First-principles data

Crystal  Symmetry  Case  Method  Remark  Surface energy per unit area [J m-2]
Ba2PtAg(001) surface  P21/m  -  DFT-r2SCAN  -  0.32
B2 LaS(100) surface  -  -  DFT-r2SCAN  -  0.97
CaZnSi(0001) surface  P-6m2  -  DFT-r2SCAN  -  1.05
AgCuAl  Imm2  (100) surface, 6.0 Å film  DFT-r2SCAN  -  1.40
Zr2ReCu(331) surface  Fm-3m  -  r²SCAN+rVV10  -  2.29
Pt5ZnP  P4/mmm  (113) surface  DFT-r2SCAN  -  1.62
CsBaNi4As4(001) surface  P4/mmm  spin-unpolarized  DFT-PBE  -  0.25
Ni3P  Pm-3m  (110) surface, another cut, no spin  DFT-PBE  perhaps lowered by a distortion  1.39
CaPdH(101) surface  P4/mmm  -  DFT-r2SCAN  -  0.78
KLiS(001) surface  P4/nmm  -  r²SCAN+rVV10  -  0.27
ordered NiGe0.5Si0.5(100) surface  P21  thickness t = 9.1 Å  MACE-MPA-0 (machine-learned potential)  -  0.72
K3Ir4Sn4(211) surface  I-43m  -  r²SCAN+rVV10  -  1.00
tetragonal BiOI(001) surface  P4/nmm  -  r²SCAN+rVV10  -  0.14
Pb2TeO5(10-1) surface  C2/c  -  r²SCAN+rVV10  -  0.69
VNi(110) surface  P4/mmm  spin-unpolarized  DFT-PBE  -  2.61
W2B(101) surface  I4/mcm  thickness t = 5.4 Å  DFT (LDA)  doubtful: it includes the strain energy of another functional's geometry  3.95